First-principles data

PBE+D3(BJ) gives ordered Ge₀.₇₅Si₀.₂₅ (P3m1, #156) (-4.5% biaxial strain in the (0001) plane, other dimensions held) a calculated E_gap of 0.00 eV.

PBE predicts that zinc-blende InP (F-43m) has a calculated E_gap of 0.44 eV. In the lab, InP (F-43m) shows a band gap of 1.34 eV (zinc blende, 300 K).

HSE06 gives K₃OBr (P6₃/mmc, #194) a calculated E_gap of 1.90 eV.

r2SCAN gives Ni3Zn (Pm-3m) a calculated E_gap of 0.00 eV.

HSE06 predicts that Cs₃Au₃As₂ (R3̄m, #166) has a calculated E_gap of 1.92 eV.

HSE06 predicts that Ba₂SrWO₆ (R3̄, #148) has a calculated E_gap of 4.47 eV.

r2SCAN gives Cu₆P₂S (Immm, #71) a calculated E_gap of 0.00 eV.

HSEsol predicts that Ag₂PdBr₆ (P3̄1m, #162) has a calculated E_gap of 0.63 eV.

HSE06 gives Cs₂ThF₆ (P3̄, #147) a calculated E_gap of 8.57 eV.

GW (G₀W₀@PBE) gives half-Heusler VFeSb (at 6 GPa) a calculated E_gap of 0.49 eV.

HSE06 gives CaWO₄ (F4̄3m, #216) a calculated E_gap of 6.41 eV.

r2SCAN+rVV10 gives PtI₂ (R3̄, #148) a calculated E_gap of 1.24 eV.